Simulation summary

* SrCa3Te4 in Cmmm, no. 65: r2SCAN + SOC intrinsic electron or hole concentration at 900 K 2e+15 cm⁻³